Simulation summary

crystal; symmetry; case; method; remark; result
scandium oxysulfide; #194; (10-10) facet, a half-occupied layer of S termination above ScO, from the bulk band edges; hybrid DFT (HSE06); -; surface ionization potential 6.42 eV
YFeGa5; #123; -; DFT (r2SCAN); -; maximum local spin magnetic moment μ_spin within a sphere 2.08 Bohr magnetons
CaPt3As; #129; -; DFT (r2SCAN); -; computed Eg 0.00 eV
Sc4Si3; #220; -; DFT (r2SCAN); -; "elastic tensor component C11 189 GPa; elastic tensor component C12 39.3 GPa; elastic tensor component C44 46.9 GPa"
Cs4SrCd3F12; Im-3m; -; DFT (r2SCAN); -; "energy above the convex hull 11 meV atom⁻¹; E_coh 3.88 eV atom⁻¹; density 5.23 g/cm3"
SrMgUO5; C2/c; -; DFT (r2SCAN); -; "magnitude of e²qQ/h at the Mg site 5.78 MHz; highest nuclear quadrupole resonance frequency of magnesium 1.71 MHz; electric field gradient Vzz at U -27.9 ×10²¹ V/m²; EFG asymmetry parameter η at the U site 0.63"
NaBa3TaS6; R-3c; at 300 K; r2SCAN+rVV10; -; "κL ∥ a (within one 100 nm grain) 1.2 W/m-K; lattice contribution to the thermal conductivity along b within one grain of size 100 nm 1.2 W/m-K; grain-interior phonon thermal conductivity parallel to c at 100 nm grain size 1.2 W/m-K"
CoTi6N4; Cmcm; -; r2SCAN+rVV10; -; "G 151 GPa; modulus of elasticity in tension 375 GPa"
ZrSn3O8; #71; -; hybrid DFT (HSE06); -; computed min. direct gap 3.56 eV
half-Heusler zirconium nickel tin; #216; (111) facet, no spin; DFT (r2SCAN); -; surface energy σ 1.89 J/m2
a-Si0.68B0.27Zr0.05O0.59N0.85; -; -; r2SCAN+rVV10; a learned potential made the glass; "ε∞ 3.42; zero-frequency dielectric constant 7.02"
HgBeTe2; Pna21; -; DFT (r2SCAN); -; "n (E ∥ a) 2.941; refractive index for light polarized along the b axis 3.084; index of refraction for c-polarized light 3.068"
Ag2As2O7; #12; -; DFT (r2SCAN); -; "density-of-states mass of conduction electrons 2.5 m₀; effective density of states at the conduction band edge at 300 K 1e+20 per cm³; separation between the lowest conduction band and the next one of the same spin 0.01 eV; effective mass of a hole (m*h) 3.0 m₀; hole density-of-states effective mass 6.6 m₀; effective density of states for holes at T = 300 K 4.2e+20 per cm³"
CaScGa2Al2; #164; -; DFT (r2SCAN); -; "CIELAB lightness 77; color coordinate a* 5; b* 0.00; CIELAB chroma 5"
RhNiP; #129; -; DFT (LDA); -; cell volume per atom 11.5 Å^3/atom
CrRu4Ga3; I4/mmm; -; DFT-PBEsol; -; K0 243 GPa